Computed values

| Formula | Symmetry | Method | Result |
|---|---|---|---|
| Ni₄CaAs₃ | P4/mmm, tetragonal | DFT-r2SCAN | highest phonon energy 32 meV |
| BaRh2Si2 | I4/mmm | DFT-r2SCAN | field gradient Vzz (Si) 1.40 ×10²¹ V/m²; field gradient's asymmetry (Si) 0.00 |